Computed values

| Formula | Space group | System | Theory | Remark | Result |
|---|---|---|---|---|---|
| rhombohedral Zr₂WMn₃ | R3̄m, no. 166 | - | r2SCAN meta-GGA | - | volume 16.1 Å³ per atom |
| sillenite-type Bi₁₂SiO₂₀ | - | - | r2SCAN meta-GGA | - | electron density of states mass 2.3 m_e; effective density of conduction states at 300 K 8.5e+19 per cm³; distance to the next conduction band 0.00 eV; hole mass 1.7 m_e; hole density of states mass 3.0 m_e; effective density of valence states at 300 K 1.3e+20 per cm³ |
| monoclinic NaTlCd₂Cl₆ | C2/c, no. 15 | - | r2SCAN+rVV10 | - | field gradient Vzz (Cd) -7.20 ×10²¹ V/m²; field gradient's asymmetry (Cd) 0.61 |
| Mg2ZnSeS2 | Cmc21 | Zn vacancy | r2SCAN with HSE06 band edges | - | zero phonon line (electron capture at charge -1) 2.09 eV; relaxation energy (electron capture at charge -1) 0.41 eV; mean phonon energy (electron capture at charge -1) 34 meV; lower bound on the Huang Rhys factor (electron capture at charge -1) 12.1; classical barrier to nonradiative capture (electron capture at charge -1) 1.73 eV; emission peak if radiative (electron capture at charge -1) 1.68 eV |
| antiperovskite Sr₃SnO | Pm3̄m, no. 221 | - | HSE06 hybrid DFT | - | volume 27.3 Å³ per atom |
| monoclinic SiN₃Cl | P2₁/m, no. 11 | - | HSE06 hybrid DFT | - | calculated band gap 2.85 eV |
| NiTe2O5 | Pnma | - | r2SCAN+U | - | largest spin moment within a sphere 1.70 μB; mean spin splitting in the top 1 eV of filled states 0.011 eV; mean spin splitting in the bottom 1 eV of empty states 0.017 eV; best other order less best altermagnet 1.5 meV per magnetic atom |
| triclinic Mg₂Pd₈Pt₃ | P1̄, no. 2 | - | r2SCAN meta-GGA | - | elastic constant (C45) -13.8 GPa; elastic constant (C46) -11.9 GPa; elastic constant (C56) 9.1 GPa |
| hexagonal ScMg₂ | P6/mmm, no. 191 | - | r2SCAN meta-GGA | - | field gradient Vzz (Sc) -2.76 ×10²¹ V/m²; field gradient's asymmetry (Sc) 0.00; quadrupole coupling size (Sc) 14.7 MHz; highest NQR line (Sc) 3.15 MHz; field gradient Vzz (Mg) 1.22 ×10²¹ V/m²; field gradient's asymmetry (Mg) 0.00 |
| hexagonal La₂Zn₃Al₆ | P6̄2m, no. 189 | - | r2SCAN meta-GGA | - | formation energy -0.42 eV per atom |
| tetragonal CrCoRh₂ | I4/mmm, no. 139 | - | r2SCAN meta-GGA | - | magnetic moment 0.06 μB per atom |
| monoclinic Sc₄Ga₃Si₅ | Cm, no. 8 | - | r2SCAN+SOC | - | density of states within about 0.4 eV of the Fermi level 0.457 states/eV per atom |
| trigonal ZrPt₂SSe₅ | P3m1, no. 156 | +2.25% strain along [0001], no Poisson relaxation | HSE06+D3(BJ) | - | calculated band gap 0.00 eV |
| monoclinic Sr₂CaPbTe₄ | P2/m, no. 10 | - | GW (G0W0 from PBEsol) | - | calculated band gap 2.74 eV |
| tetragonal HfZrNb₂Si₂ | I4mm, no. 107 | substitutional Ge on the Si site (next to 4 Hf, 4 Nb and 1 Zr), 1 out of 10 | r2SCAN meta-GGA | - | density of states within about 0.4 eV of the Fermi level 0.465 states/eV per atom |
| tetragonal Zn₄MnSe₅ | I4̄, no. 82 | - | r2SCAN + spin-orbit coupling | - | magnetic anisotropy constant 0.015 MJ/m³; magnetic anisotropy energy 0.021 meV per magnetic atom |
| BaCuBiSb | P4/nmm | - | r2SCAN+rVV10 | - | permittivity at 633 nm (ε1) 2.2; permittivity at 633 nm (ε2) 3.5 |
| orthorhombic La₂In₃Al | Fmmm, no. 69 | - | r2SCAN meta-GGA | - | field gradient Vzz (Al) 1.01 ×10²¹ V/m²; field gradient's asymmetry (Al) 0.04; quadrupole coupling size (Al) 3.58 MHz; highest NQR line (Al) 1.07 MHz |
| orthorhombic La₂ScSbO₇ | Imma, no. 74 | at a temperature of 300 K | r2SCAN meta-GGA | - | lattice thermal conductivity (a) 3.4 W/(m K); lattice thermal conductivity (b) 4.3 W/(m K); lattice thermal conductivity (c) 3.3 W/(m K) |
| hexagonal WBO₃ | P6₃/m, no. 176 | - | r2SCAN+U | without scattering by spins | lattice thermal conductivity along a at 300 K by the Boltzmann equation in r2SCAN+U 15.27 W/(m K); lattice thermal conductivity along b at 300 K by the Boltzmann equation in r2SCAN+U 15.27 W/(m K); lattice thermal conductivity along c at 300 K by the Boltzmann equation in r2SCAN+U 24.86 W/(m K); lattice thermal conductivity in its best direction at 300 K by the Boltzmann equation in r2SCAN+U 24.86 W/(m K); mean lattice thermal conductivity with one isotope of each element at 300 K by the Boltzmann equation in r2SCAN+U 18.81 W/(m K) |
| tetragonal PdPt₄InGe | P4/mmm, no. 123 | - | r2SCAN meta-GGA | - | interband ε2 (0.5 eV) 36; interband ε2 (0.75 eV) 24; interband ε2 (1 eV) 46; interband ε2 (1.25 eV) 55; interband ε2 (1.5 eV) 30; interband ε2 (2 eV) 22 |
| rhombohedral YScSe₂ | R3̄m, no. 166 | - | r2SCAN meta-GGA | - | unscreened plasma energy of free electrons 5.74 eV; lowest plasmon 2.69 eV; width of clear window above plasmon 0.00 eV; plasmonic quality −ε1/ε2 at 633 nm 1.7; sunlight absorbed by an opaque piece 34 %; daylight through a 10 nm film 75 % |
| monoclinic ScTaFeGe₂ | C2/m, no. 12 | using the ScZrFeGe₂ cell parameters | r2SCAN meta-GGA | - | density of states within about 0.2 eV of the Fermi level 0.455 states/eV per atom; shear modulus (Hill average) 61.54 GPa; Young's modulus (Hill average) 155.2 GPa; Poisson's ratio (Hill average) 0.261; longitudinal speed of sound in a polycrystal 4.750 km/s; transverse speed of sound in a polycrystal 2.701 km/s |
| monoclinic C₁₄H₁₀N₆O₄Zn | Cc, no. 9 | - | r2SCAN+rVV10 | - | field gradient Vzz (Zn) 2.40 ×10²¹ V/m²; field gradient's asymmetry (Zn) 0.30; quadrupole coupling size (Zn) 7.09 MHz; highest NQR line (Zn) 2.09 MHz |